DFT results

Crystal	Symmetry	System	Theory	Remark	Result
trigonal Ag3Mg4Rh2	P-3m1, trigonal	(10-10)-oriented surface, 7.7 Å thick film	PBEsol+DMFT	-	largest lasting moment of a d shell in the paramagnet 0.050 μB; largest instantaneous moment of a d shell 0.960 μB; mass enhancement of the quasiparticles 1.063
tetragonal Al3Fe2Ni	P4/mmm, tetragonal	Zn on the Al site (Zn_Al) (next to 6 Al, 4 Fe and 4 Ni), on 1 of 12 sublattice sites	PBEsol+DMFT	-	largest lasting moment of a d shell in the paramagnet 0.592 μB; largest instantaneous moment of a d shell 1.734 μB
trigonal BaGeO6Ru	P312, trigonal	-	PBEsol+DMFT	-	largest lasting moment of a d shell in the paramagnet 1.493 μB; largest instantaneous moment of a d shell 2.133 μB
orthorhombic MnPb4	Fmmm, orthorhombic	(001) plane strained biaxially by -2%	PBEsol+DMFT	not the ground state	largest lasting moment of a d shell in the paramagnet 3.496 μB; largest instantaneous moment of a d shell 3.635 μB
Fe2Mn3Pt2Ni	Pmm2	+3% biaxial strain in the (001) plane	PBEsol+DMFT	-	largest lasting moment of a d shell in the paramagnet 3.318 μB; largest instantaneous moment of a d shell 3.539 μB
CoAu2Sn2	P3m1	-	PBEsol+DMFT	-	largest lasting moment of a d shell in the paramagnet 0.276 μB; largest instantaneous moment of a d shell 1.414 μB; mass enhancement of the quasiparticles 1.414
TaTiCN	R3m	-	PBEsol+DMFT	-	largest lasting moment of a d shell in the paramagnet 0.072 μB; largest instantaneous moment of a d shell 1.504 μB; mass enhancement of the quasiparticles 1.079
cubic NiPt7	Fm-3m, cubic	-	PBEsol+DMFT	-	largest lasting moment of a d shell in the paramagnet 0.776 μB; largest instantaneous moment of a d shell 1.052 μB
Nb2C	P-3m1	-	PBEsol+DMFT	-	largest lasting moment of a d shell in the paramagnet 0.000 μB; largest instantaneous moment of a d shell 1.682 μB; mass enhancement of the quasiparticles 1.079
rhombohedral Al2Mo5	R-3m, rhombohedral	-	PBEsol+DMFT	-	largest lasting moment of a d shell in the paramagnet 0.133 μB; largest instantaneous moment of a d shell 1.765 μB; mass enhancement of the quasiparticles 1.112
Co2Ni	-	(001) thin film, roughly 10 Å in thickness, corresponding to a {100} face of the cubic parent	PBEsol+DMFT	-	largest lasting moment of a d shell in the paramagnet 1.572 μB; largest instantaneous moment of a d shell 1.855 μB
rhombohedral As2CrSe6	R3, rhombohedral	-	PBEsol+DMFT	-	largest lasting moment of a d shell in the paramagnet 3.015 μB; largest instantaneous moment of a d shell 3.289 μB
cubic Fe4MgTi	F-43m, cubic	-	PBEsol+DMFT	-	largest lasting moment of a d shell in the paramagnet 1.200 μB; largest instantaneous moment of a d shell 2.105 μB
monoclinic Bi2FeHfO6	P21/c, monoclinic	(010)-oriented surface, 9.0 Å thick film	PBEsol+DMFT	-	largest lasting moment of a d shell in the paramagnet 3.865 μB; largest instantaneous moment of a d shell 3.884 μB
hexagonal GaRh6Sn4Zn	P6/mmm, hexagonal	-	PBEsol+DMFT	-	largest lasting moment of a d shell in the paramagnet 0.091 μB; largest instantaneous moment of a d shell 1.169 μB; mass enhancement of the quasiparticles 1.136
NiGaGe	P4/nmm	-	PBEsol+DMFT	-	largest lasting moment of a d shell in the paramagnet 0.046 μB; largest instantaneous moment of a d shell 0.968 μB; mass enhancement of the quasiparticles 1.107
Co4Cu5	I4/mmm	on the lattice of Pd4Cu5	PBEsol+DMFT	-	largest lasting moment of a d shell in the paramagnet 1.609 μB; largest instantaneous moment of a d shell 1.857 μB
L12 FePt3	Pm-3m	at 2.5 GPa	PBEsol+DMFT	not the ground state	largest lasting moment of a d shell in the paramagnet 2.906 μB; largest instantaneous moment of a d shell 3.046 μB
rhombohedral AgCoNi2	R-3m, rhombohedral	-	PBEsol+DMFT	-	largest lasting moment of a d shell in the paramagnet 1.279 μB; largest instantaneous moment of a d shell 1.757 μB; mass enhancement of the quasiparticles 3.007
CrV2CN2	Fmmm	+0.5% biaxial strain in the (001) plane	PBEsol+DMFT	-	largest lasting moment of a d shell in the paramagnet 0.887 μB; largest instantaneous moment of a d shell 2.057 μB; mass enhancement of the quasiparticles 1.720
tetragonal BaMnP2V	I-4m2, tetragonal	(001) plane strained biaxially by -2.25%	PBEsol+DMFT	-	largest lasting moment of a d shell in the paramagnet 1.421 μB; largest instantaneous moment of a d shell 2.365 μB; mass enhancement of the quasiparticles 2.752
GdYMn2Fe2Si4	C222	-	PBEsol+DMFT	-	largest lasting moment of a d shell in the paramagnet 2.024 μB; largest instantaneous moment of a d shell 2.611 μB
WNb4	P-1	-	PBEsol+DMFT	-	largest lasting moment of a d shell in the paramagnet 0.083 μB; largest instantaneous moment of a d shell 1.732 μB; mass enhancement of the quasiparticles 1.092
orthorhombic CoFeMnSn	Pmmm, orthorhombic	-	PBEsol+DMFT	-	largest lasting moment of a d shell in the paramagnet 3.119 μB; largest instantaneous moment of a d shell 3.361 μB
tetragonal Fe5Ni2PdPt2	P4/mmm, tetragonal	-	PBEsol+DMFT	-	largest lasting moment of a d shell in the paramagnet 2.526 μB; largest instantaneous moment of a d shell 2.758 μB
monoclinic C2CuN2Se2	C2/m, monoclinic	under an applied pressure of 0.5 GPa	PBEsol+DMFT	-	largest lasting moment of a d shell in the paramagnet 0.048 μB; largest instantaneous moment of a d shell 0.419 μB; mass enhancement of the quasiparticles 1.019
tetragonal GaGeMn	P4/nmm, tetragonal	-	PBEsol+DMFT	-	largest lasting moment of a d shell in the paramagnet 2.466 μB; largest instantaneous moment of a d shell 2.939 μB
CrRu2Rh6	C2/m	-1.2% biaxial strain in the (001) plane	PBEsol+DMFT	-	largest lasting moment of a d shell in the paramagnet 0.400 μB; largest instantaneous moment of a d shell 2.119 μB; mass enhancement of the quasiparticles 1.235
orthorhombic Al8NiTa2Ti	Pmm2, orthorhombic	-	PBEsol+DMFT	-	largest lasting moment of a d shell in the paramagnet 0.165 μB; largest instantaneous moment of a d shell 1.639 μB; mass enhancement of the quasiparticles 1.083
NaCuMnTe2	P3m1	-	PBEsol+DMFT	-	largest lasting moment of a d shell in the paramagnet 4.781 μB; largest instantaneous moment of a d shell 4.804 μB
MoAu	Pmmn	-	PBEsol+DMFT	-	largest lasting moment of a d shell in the paramagnet 0.102 μB; largest instantaneous moment of a d shell 1.769 μB; mass enhancement of the quasiparticles 1.116
tetragonal LiMnSb	P4/nmm, tetragonal	S on the Sb site (S_Sb), on 1 of 8 sublattice sites	PBEsol+DMFT	-	largest lasting moment of a d shell in the paramagnet 4.701 μB; largest instantaneous moment of a d shell 4.734 μB